With r2SCAN + spin-orbit coupling, we obtain for free carriers (electrons) in IrP3O9 in P-1, No. 2 a (PF/τ)_max (300 K) of 6.3 ×10¹⁰ W/(m K² s). With r2SCAN + spin-orbit coupling, we obtain for holes in La2OS2 in P21/c a (PF/τ)_max (300 K) of 8.2 ×10¹⁰ W/(m K² s), a (PF/τ)_max (600 K) of 14 ×10¹⁰ W/(m K² s) and a (PF/τ)_max (900 K) of 18 ×10¹⁰ W/(m K² s). With r2SCAN + spin-orbit coupling, we obtain for free carriers (electrons) in Cd2GeSiAs4 in I-4, No. 82 (remark: The undoped crystal's own electrons and holes change the coefficient by 10 μV/K or more up to 10¹⁸ per cm³ at 900 K, and the second set's often at heavier doping and lower temperature too. Those values hang on the gap, and on giving electrons and holes the same relaxation time. r2SCAN usually makes a gap too narrow. HSE06 gives these bands a gap of 1.01 eV) a peak thermoelectric power factor per relaxation time at 300 K for a thermopower magnitude of 100 μV/K or more of 0.89 ×10¹⁰ W/(m K² s) and a peak thermoelectric power factor per relaxation time at 600 K for a thermopower magnitude of 100 μV/K or more of 3.4 ×10¹⁰ W/(m K² s). Calculations on holes in the valence band of PbTe2 in Pa-3, No. 205 with r2SCAN + spin-orbit coupling (remark: The undoped crystal's own electrons and holes change the coefficient by 10 μV/K or more up to 10¹⁹ per cm³ at 300 K, up to 10¹⁹ at 600 K and up to 10²⁰ at 900 K, and the second set's often at heavier doping and lower temperature too. Those values hang on the gap, and on giving electrons and holes the same relaxation time. r2SCAN can close a real gap. HSE06 gives these bands no gap) yield a (PF/τ)_max (300 K) of 2.0 ×10¹⁰ W/(m K² s), a (PF/τ)_max (600 K) of 7.0 ×10¹⁰ W/(m K² s) and a (PF/τ)_max (900 K) of 15 ×10¹⁰ W/(m K² s). With HSE06 + spin-orbit coupling, we obtain for holes in the valence band of cubic double perovskite strontium aluminum niobate a (PF/τ)_max (300 K) of 32 ×10¹⁰ W/(m K² s), a (PF/τ)_max (600 K) of 69 ×10¹⁰ W/(m K² s) and a (PF/τ)_max (900 K) of 93 ×10¹⁰ W/(m K² s). Calculations on free carriers (electrons) in VMgCuO4 in Cmcm, No. 63 with HSE06 + spin-orbit coupling (remark: The electrons are so heavy that they may hop rather than move in bands, which the calculation assumes) yield a (PF/τ)_max (300 K) of 12 ×10¹⁰ W/(m K² s), a (PF/τ)_max (600 K) of 21 ×10¹⁰ W/(m K² s) and a (PF/τ)_max (900 K) of 24 ×10¹⁰ W/(m K² s). Calculations on free carriers (electrons) in zinc blende ZnPo with r2SCAN + spin-orbit coupling (remark: The undoped crystal's own electrons and holes change the coefficient by 10 μV/K or more up to 10¹⁸ per cm³ at 300 K, up to 10¹⁸ at 600 K and up to 10¹⁹ at 900 K, and the second set's often at heavier doping and lower temperature too. Those values hang on the gap, and on giving electrons and holes the same relaxation time. r2SCAN can close a real gap. HSE06 gives these bands no gap) yield a (PF/τ)_max (300 K) of 0.76 ×10¹⁰ W/(m K² s), a (PF/τ)_max (600 K) of 4.1 ×10¹⁰ W/(m K² s) and a (PF/τ)_max (900 K) of 17 ×10¹⁰ W/(m K² s). With r2SCAN + spin-orbit coupling, we obtain for holes in InGa2N3 in Cmc21 a (PF/τ)_max (300 K) of 13 ×10¹⁰ W/(m K² s), a (PF/τ)_max (600 K) of 36 ×10¹⁰ W/(m K² s) and a (PF/τ)_max (900 K) of 60 ×10¹⁰ W/(m K² s). Calculations on free carriers (electrons) in BaTiO3 (barium titanium oxide) in C2221, No. 20 with r2SCAN + spin-orbit coupling yield a (PF/τ)_max (600 K) of 14 ×10¹⁰ W/(m K² s) and a (PF/τ)_max (900 K) of 27 ×10¹⁰ W/(m K² s). Calculations on free carriers (electrons) in Zn3CdSe4 in P-43m, No. 215 with r2SCAN + spin-orbit coupling yield a (PF/τ)_max (300 K) of 1.4 ×10¹⁰ W/(m K² s), a (PF/τ)_max (600 K) of 3.7 ×10¹⁰ W/(m K² s) and a (PF/τ)_max (900 K) of 6.7 ×10¹⁰ W/(m K² s). Calculations on free carriers (electrons) in SrTa2O11P2 in R-3m, No. 166 with r2SCAN + spin-orbit coupling yield a (PF/τ)_max (300 K) of 9.6 ×10¹⁰ W/(m K² s), a (PF/τ)_max (600 K) of 32 ×10¹⁰ W/(m K² s) and a (PF/τ)_max (900 K) of 52 ×10¹⁰ W/(m K² s). With HSE06 + spin-orbit coupling, we obtain for holes in the valence band of LiUO2(AsO4)·4H2O in P4/n, No. 85 (remark: The holes are so heavy that they may hop rather than move in bands, which the calculation assumes) a (PF/τ)_max (300 K) of 3.7 ×10¹⁰ W/(m K² s), a (PF/τ)_max (600 K) of 3.2 ×10¹⁰ W/(m K² s) and a (PF/τ)_max (900 K) of 3.3 ×10¹⁰ W/(m K² s). Calculations on holes in the valence band of In2C3N6 in R-3c, No. 167 with HSE06 + spin-orbit coupling yield a (PF/τ)_max (300 K) of 18 ×10¹⁰ W/(m K² s), a (PF/τ)_max (600 K) of 30 ×10¹⁰ W/(m K² s) and a (PF/τ)_max (900 K) of 35 ×10¹⁰ W/(m K² s). Calculations on holes in KCaCl3 in Pm-3m with r2SCAN + spin-orbit coupling yield a (PF/τ)_max (300 K) of 26 ×10¹⁰ W/(m K² s), a (PF/τ)_max (600 K) of 47 ×10¹⁰ W/(m K² s) and a (PF/τ)_max (900 K) of 58 ×10¹⁰ W/(m K² s). Calculations on holes in the valence band of YbPo in Fm-3m, No. 225 with HSE06 + spin-orbit coupling yield a (PF/τ)_max (900 K) of 14 ×10¹⁰ W/(m K² s). With r2SCAN + spin-orbit coupling, we obtain for free carriers (electrons) in melilite-type ZnSr2Ge2OS6 a (PF/τ)_max (300 K) of 3.9 ×10¹⁰ W/(m K² s), a (PF/τ)_max (600 K) of 11 ×10¹⁰ W/(m K² s) and a (PF/τ)_max (900 K) of 20 ×10¹⁰ W/(m K² s). Calculations on holes in the valence band of chalcopyrite copper aluminum selenide with HSE06 + spin-orbit coupling yield a (PF/τ)_max (300 K) of 12 ×10¹⁰ W/(m K² s), a (PF/τ)_max (600 K) of 39 ×10¹⁰ W/(m K² s) and a (PF/τ)_max (900 K) of 63 ×10¹⁰ W/(m K² s). With r2SCAN + spin-orbit coupling, we obtain for holes in the valence band of SnAl2O4 in Ama2, No. 40 a (PF/τ)_max (300 K) of 15 ×10¹⁰ W/(m K² s), a (PF/τ)_max (600 K) of 25 ×10¹⁰ W/(m K² s) and a (PF/τ)_max (900 K) of 28 ×10¹⁰ W/(m K² s). Calculations on holes in the valence band of Ba2SiP2 in P21/c, No. 14 with HSE06 + spin-orbit coupling yield a peak thermoelectric power factor per relaxation time at 300 K for a thermopower magnitude of 100 μV/K or more of 3.4 ×10¹⁰ W/(m K² s). With HSE06 + spin-orbit coupling, we obtain for holes in the valence band of HfTe5 (hafnium pentatelluride) in Cmcm, No. 63 a peak thermoelectric power factor per relaxation time at 300 K for a thermopower magnitude of 100 μV/K or more of 7.2 ×10¹⁰ W/(m K² s) and a peak thermoelectric power factor per relaxation time at 600 K for a thermopower magnitude of 100 μV/K or more of 27 ×10¹⁰ W/(m K² s). With r2SCAN + spin-orbit coupling, we obtain for holes in La5GaSe8 in I-4 a (PF/τ)_max (300 K) of 10 ×10¹⁰ W/(m K² s), a (PF/τ)_max (600 K) of 19 ×10¹⁰ W/(m K² s) and a (PF/τ)_max (900 K) of 24 ×10¹⁰ W/(m K² s). Calculations on free carriers (electrons) in NbOI2 (niobium oxydiiodide) in C2, No. 5 with r2SCAN + spin-orbit coupling (remark: The undoped crystal's own electrons and holes change the coefficient by 10 μV/K or more up to 10¹⁸ per cm³ at 900 K, and the second set's often at heavier doping and lower temperature too. Those values hang on the gap, and on giving electrons and holes the same relaxation time. r2SCAN usually makes a gap too narrow. HSE06 gives these bands a gap of 1.61 eV) yield a (PF/τ)_max (300 K) of 15 ×10¹⁰ W/(m K² s), a (PF/τ)_max (600 K) of 28 ×10¹⁰ W/(m K² s) and a (PF/τ)_max (900 K) of 40 ×10¹⁰ W/(m K² s). With r2SCAN + spin-orbit coupling, we obtain for holes in Ga2AlSb3 in I-4m2 (remark: The undoped crystal's own electrons and holes change the coefficient by 10 μV/K or more up to 10¹⁹ per cm³ at 900 K, and the second set's often at heavier doping and lower temperature too. Those values hang on the gap, and on giving electrons and holes the same relaxation time. r2SCAN usually makes a gap too narrow. HSE06 gives these bands a gap of 0.96 eV) a peak thermoelectric power factor per relaxation time at 600 K for a thermopower magnitude of 100 μV/K or more of 15 ×10¹⁰ W/(m K² s) and a peak thermoelectric power factor per relaxation time at 900 K for a thermopower magnitude of 100 μV/K or more of 34 ×10¹⁰ W/(m K² s). With r2SCAN + spin-orbit coupling, we obtain for free carriers (electrons) in yavapaiite-type BaSnP2O8 a (PF/τ)_max (300 K) of 3.3 ×10¹⁰ W/(m K² s), a (PF/τ)_max (600 K) of 8.8 ×10¹⁰ W/(m K² s) and a (PF/τ)_max (900 K) of 15 ×10¹⁰ W/(m K² s).